ScMn$_2$CP (Cmcm, #63) by r2SCAN -> interband imaginary permittivity ε″ at 3 eV 12, interband imaginary permittivity ε″ at 5 eV 9.4